Simulation summary

triclinic SrPS4 (P-1) was studied in r2SCAN+rVV10, where its E_above_hull equals 61 meV atom⁻¹, its crystal binding energy relative to isolated atoms equals 4.02 eV/atom and its D_calc equals 2.76 g/cc.

Within r2SCAN meta-GGA, SrPtP2O7 (Imma) is found to have an E_above_hull of 3 meV atom⁻¹, a crystal binding energy relative to isolated atoms of 5.43 eV/atom, a D_calc of 5.03 g/cc and a ΔHf (incl. SOC) of -2.325 eV/atom.

In the lab, MnWO4 (huebnerite, P2/c) shows a density of 7 g/cm³. monoclinic MnWO4 (C2/c) was studied in r2SCAN+U, where its E_above_hull equals 66 meV atom⁻¹ and its D_calc equals 7.04 g/cc.

monoclinic C8H12Cl4N4Sn (P2_1/c) was studied in r2SCAN+rVV10, where its E_above_hull equals 279 meV atom⁻¹, its crystal binding energy relative to isolated atoms equals 4.28 eV/atom, its D_calc equals 2.12 g/cc and its ΔHf (incl. SOC) equals -0.224 eV/atom.

Within r2SCAN+rVV10, tetragonal Ga2HfF6 (P4_2/mnm) is found to have an E_above_hull of 227 meV atom⁻¹, a crystal binding energy relative to isolated atoms of 4.94 eV/atom, a D_calc of 4.38 g/cc and a ΔHf (incl. SOC) of -2.931 eV/atom.

NaCu6InO8 (Pm-3) was studied in r2SCAN+U, where its E_above_hull equals 64 meV atom⁻¹ and its D_calc equals 6.42 g/cc.

LaCuPCl (R-3m) was studied in r2SCAN+rVV10, where its E_above_hull equals 55 meV atom⁻¹, its crystal binding energy relative to isolated atoms equals 4.87 eV/atom and its D_calc equals 4.92 g/cc.

Within r2SCAN meta-GGA, monoclinic RbLaTe2O8 (C2/c) is found to have an E_above_hull of 0.0 meV atom⁻¹, a crystal binding energy relative to isolated atoms of 4.52 eV/atom, a D_calc of 5.85 g/cc and a ΔHf (incl. SOC) of -1.842 eV/atom.

monoclinic KLiVF6 (C2) was studied in r2SCAN+U, where its E_above_hull equals 11 meV atom⁻¹ and its D_calc equals 2.67 g/cc.

Within r2SCAN meta-GGA, orthorhombic NaAlB14 (Imma) is found to have an E_above_hull of 0.0 meV atom⁻¹, a crystal binding energy relative to isolated atoms of 5.88 eV/atom and a D_calc of 2.68 g/cc.

tetragonal Rb4AgBr5 (I4) was studied in r2SCAN+rVV10, where its E_above_hull equals 54 meV atom⁻¹, its crystal binding energy relative to isolated atoms equals 3.02 eV/atom and its D_calc equals 3.87 g/cc.

Experimentally, LiAl(PO4)F (P-1) has a density of 3.1 g/cm³ (amblygonite). triclinic LiAl(PO4)F (P-1) was studied in r2SCAN meta-GGA, where its E_above_hull equals 0.0 meV atom⁻¹, its crystal binding energy relative to isolated atoms equals 5.57 eV/atom and its D_calc equals 3.11 g/cc.